Calculated properties

ScTa6Ge (Cmcm) was studied in r2SCAN meta-GGA, where its conventional cell volume equals 2941 Å³ and its number of atoms in the cell equals 160.
Mg2SiGeP4 (I-4) was studied in r2SCAN meta-GGA, where its conventional cell volume equals 343.2 Å³, its number of formula units Z equals 2 and its volume per atom equals 21.45 Å³.
Within r2SCAN meta-GGA, LiHf2Re (Fm-3m) is found to have a conventional cell volume (16 atoms) of 279.7 Å³.
CdHgSSe (R3m) was studied in DFT (PBE), where its conventional cell volume (hexagonal axes) equals 340.5 Å³ and its number of formula units Z equals 3.
Within vdW-DF2, Si3C (P-3m1) is found to have a conventional cell volume of 126.8 Å³ and a number of formula units Z of 2.
Within DFT (PBE), CoPt (Pnma) is found to have a conventional cell volume (Z = 4) of 108.2 Å³ and a volume per atom of 13.53 Å³.
AgGa2ZrO6 (C2/c) was studied in r2SCAN meta-GGA, where its conventional cell volume (Z = 4) equals 508.0 Å³.
Within r2SCAN meta-GGA, Cu2InGaSe3S (Cm) is found to have a conventional cell volume of 356.1 Å³ and a number of atoms in the cell of 16.
Within r2SCAN+SOC, LiAgIn2 (Fm-3m) is found to have a conventional cell volume of 315.3 Å³, a number of atoms in the cell of 16 and a volume per atom of 19.71 Å³.
CaPb3 (Pm-3m) was studied in r2SCAN meta-GGA, where its conventional cell volume equals 119.2 Å³ and its number of formula units Z equals 1.
Within r2SCAN+U, TlFePuO6 (C2/c) is found to have a conventional cell volume (Z = 4) of 479.5 Å³ and a volume per atom of 13.32 Å³.
Nb3WO8 (Immm) was studied in PET-MAD-S 1.6 (machine-learned potential), where its conventional cell volume (Z = 2) equals 277.6 Å³.
Within DFT (PBEsol), CdZnMoWO8 (P2) is found to have a conventional cell volume of 140.5 Å³, a number of formula units Z of 1 and a volume per atom of 11.71 Å³.
Within rev-vdW-DF2, ZrSn2Se4 (Pnma) is found to have a conventional cell volume of 749.8 Å³ and a number of atoms in the cell of 28.
Within r2SCAN meta-GGA, Ti5Ru6Al (Immm) is found to have a conventional cell volume (Z = 2) of 341.3 Å³ and a volume per atom of 14.22 Å³.
Within PET-OMat-S (machine-learned potential), Ta2MnAu9 (P4/mmm) is found to have a conventional cell volume of 215.0 Å³ and a number of atoms in the cell of 12.
Ga4PAs2Sb (I-42m) was studied in DFT (PBE), where its conventional cell volume equals 393.9 Å³ and its number of formula units Z equals 2.
Within HSE06 hybrid DFT, Ti5HfSb2 (P-4m2) is found to have a conventional cell volume of 144.9 Å³ and a number of formula units Z of 1.
Within DFT (PBEsol), ordered AgTe0.25Se0.25S1.5 (P1) is found to have a conventional cell volume (12 atoms) of 259.2 Å³.
Within r2SCAN+rVV10, Na3Ca2TaO6 (Fddd) is found to have a conventional cell volume of 1204 Å³ and a number of formula units Z of 8.
NiMn3Cm4O12 (P-1) was studied in r2SCAN+U, where its conventional cell volume (20 atoms) equals 232.4 Å³ and its volume per atom equals 11.62 Å³.
Within PBEsol+D3, B2PSb (R3m) is found to have a conventional cell volume (hexagonal axes) of 176.7 Å³ and a number of formula units Z of 3.
Within DFT-LDA, PbGeP2 (P3m1) is found to have a conventional cell volume of 104.5 Å³ and a number of formula units Z of 1.
Within r2SCAN meta-GGA, Zr5Cd2C3 (R-3m) is found to have a conventional cell volume (hexagonal axes, Z = 3) of 520.3 Å³.
ordered In0.5Ga0.5P0.5Sb0.5 (R3m) was studied in PET-OMat-S (machine-learned potential), where its conventional cell volume (hexagonal axes) equals 341.1 Å³ and its number of atoms in the cell equals 12.
Within r2SCAN+rVV10, Na2CaOsCl8 (P2/m) is found to have a conventional cell volume (Z = 1) of 299.2 Å³.
Within r2SCAN+rVV10, CaAuAs (P6_3/mmc) is found to have a conventional cell volume (6 atoms) of 131.9 Å³.
HfRuGe (P-62m) was studied in r2SCAN meta-GGA, where its conventional cell volume (9 atoms) equals 145.6 Å³ and its volume per atom equals 16.18 Å³.
ordered In0.8Ga0.2N (Cmc2_1) was studied in r2SCAN+rVV10, where its conventional cell volume equals 580.4 Å³, its number of atoms in the cell equals 40 and its volume per atom equals 14.51 Å³.
Within r2SCAN meta-GGA, HgZn4Te5 (Imm2) is found to have a conventional cell volume of 596.3 Å³, a number of formula units Z of 2 and a volume per atom of 29.82 Å³.
Within revPBE, theta-TaN (P-6m2) is found to have a conventional cell volume (Z = 1) of 22.02 Å³.
zinc-blende AlP (F-43m) was studied in PET-OMat-S+D3(BJ) (machine-learned potential), where its conventional cell volume (Z = 4) equals 162.1 Å³.